r²SCAN predicts that the (010) surface plane of Mg4N5O4Ti6 (#65) (slab: large) has an adsorption energy E_ads of H at the r2SCAN level of 0.19 eV.